* delafossite CuAlO2 (R-3m), C on O's site, in the growth that favours it most: r2SCAN with HSE06 band edges formation energy at the VBM for charge state +1 7.26 eV, formation energy at the VBM for charge state 0 7.13 eV, formation energy at the VBM for charge state -1 8.97 eV, formation energy at the VBM for charge state -2 11.61 eV
* Ti<sub>2</sub>Ni<sub>2</sub>GaSb (I-42d), O substituting for Sb, growth conditions most conducive to defect formation: r2SCAN with HSE06 band edges formation energy at the VBM for charge state +1 5.00 eV, formation energy at the VBM for charge state -1 5.87 eV, formation energy at the VBM for charge state -2 6.61 eV, formation energy at the VBM for charge state -3 7.55 eV
* MgCdTe<sub>2</sub> (P-4m2), antisite Te on the Cd sublattice, growth conditions most conducive to defect formation: r2SCAN+rVV10 with HSE06 band edges (remark: further charges may be stable) formation energy at the VBM for charge state +2 0.69 eV, formation energy at the VBM for charge state +1 0.96 eV, formation energy at the VBM for charge state 0 1.64 eV, formation energy at the VBM for charge state -1 3.30 eV, formation energy at the VBM for charge state -2 4.96 eV
* CuGePS (R3m), S-site vacancy, growth conditions most conducive to defect formation: r2SCAN with HSE06 band edges (remark: further charges may be stable) formation energy at the VBM for charge state 0 0.76 eV
* rock salt LaP (Fm-3m), P interstitial, growth conditions most conducive to defect formation: r2SCAN+rVV10 with HSE06 band edges (remark: further charges may be stable) formation energy at the VBM for charge state +3 1.27 eV, formation energy at the VBM for charge state +2 1.39 eV, formation energy at the VBM for charge state +1 1.51 eV, formation energy at the VBM for charge state 0 1.64 eV
* MgNH (P6/m), N vacancy, site 6j at 0.14 0.63 0, in equilibrium with the phases into which the crystal would decompose: r2SCAN with HSE06 band edges (remark: further charges may be stable) formation energy at the VBM for charge state +1 -1.62 eV, formation energy at the VBM for charge state 0 1.77 eV
* LiNbO2 (R3m), F on O's site, site 3a at 0 0 0.42, in the growth that favours it most: r2SCAN with HSE06 band edges (remark: further charges may be stable) formation energy at the VBM for charge state +1 1.01 eV, formation energy at the VBM for charge state 0 2.33 eV, formation energy at the VBM for charge state -1 3.83 eV
* Cs<sub>2</sub>UO<sub>2</sub>(P<sub>2</sub>O<sub>7</sub>) (Pmmn), Cs interstitial, growth conditions most conducive to defect formation: r2SCAN with HSE06 band edges (remark: further charges may be stable) formation energy at the VBM for charge state +1 -1.29 eV, formation energy at the VBM for charge state 0 1.73 eV, formation energy at the VBM for charge state -1 6.62 eV